Simulation summary

| formula | symmetry | functional | onset of direct absorption at 1 per μm [eV] | calculated onset above band gap [eV] | onset of direct absorption at 10 per μm [eV] | direct absorption at 589 nm [per μm] | efficiency of an ideal solar cell 0.5 μm thick by direct absorption [%] |
|---|---|---|---|---|---|---|---|
| La2SbO5F | P21/c | r²SCAN shifted to the HSE06 gap | 5.82 | 0.18 | 6.04 | 0.00 | 0.0 |